Calculations on MnNi2Ga (space group Fm-3m) with r²SCAN yield a cell volume (Z = 4) of 191.9 Å³ and a volume per atom of 11.99 Å³. Calculations on V$_8$AlGe$_2$ (space group C2/m) with GGA-PBEsol yield a cell volume of 293.1 Å³ and a number of atoms in the cell of 22. Calculations on Pt$_2$TaS$_6$ (space group C2/m) with rVV10 yield a cell volume (18 atoms) of 371.8 Å³ and a volume per atom of 20.66 Å³. Calculations on Y2ScAg (space group P4mm) with PET-OMat-S (machine-learned potential) yield a cell volume of 105.9 Å³, a number of atoms in the cell of 4 and a volume per atom of 26.48 Å³. With r²SCAN, we obtain for Y$_3$Mg$_3$Ir$_2$Ga (space group P$\bar{6}$2m) a cell volume of 189.3 Å³ and a number of atoms in the cell of 9. With revPBE+D3, we obtain for Li$_2$Pt$_3$B (space group P4$_3$32) a cell volume (Z = 4) of 301.0 Å³ and a volume per atom of 12.54 Å³. Calculations on Fe7Si4O16 (space group P21/c) with r2SCAN+U yield a cell volume (54 atoms) of 592.9 Å³ and a volume per atom of 10.98 Å³. Calculations on Ba2Au2Sn (space group Immm) with MACE-MPA-0 (machine-learned potential) yield a cell volume of 313.9 Å³, a number of atoms in the cell of 10 and a volume per atom of 31.39 Å³.